{"compound": "Sr₃NiRhO₆", "space_group": "R3̄c", "system": "V_Sr⁰ defect, Sr-rich", "method": "r2SCAN+U", "formation energy without structural relaxation [eV]": 7.77, "net moment change [μB]": -2}